First-principles data

GGA-PBEsol run on La1 O3 Y1 (C2/m) finished: unit cell volume = 294.5 Å³, number of atoms in the cell = 20, volume per atom = 14.72 Å³
r²SCAN run on HfNb3C2N2 (Cm) finished: cell volume V = 178.9 Å³, number of formula units Z = 2
MACE-MPA-0 (machine-learned potential) run on Mo1 Pt1 (P4/mmm) finished: unit-cell volume = 30.83 Å³, number of formula units Z = 1
PBE+D3(BJ) run on γ-InSe (R3m) finished: unit cell volume (hexagonal axes) = 351.8 Å³, number of atoms in the cell = 12, volume per atom = 29.32 Å³
r²SCAN run on Cs2AgYCl6 (Fm-3m) finished: conventional cell volume = 1228 Å³, number of atoms in the cell = 40
GGA-PBEsol run on ordered In0.25Al0.75As (I4/mmm) finished: volume of the unit cell (16 atoms) = 310.1 Å³, volume per atom = 19.38 Å³
EAM (force field) run on Fe5 Ni6 Pt1 (Immm) finished: volume of the conventional unit cell = 271.1 Å³, number of atoms in the cell = 24
r²SCAN+rVV10 run on Na2CuAs (Cmcm) finished: unit cell volume = 325.9 Å³, number of formula units Z = 4, volume per atom = 20.37 Å³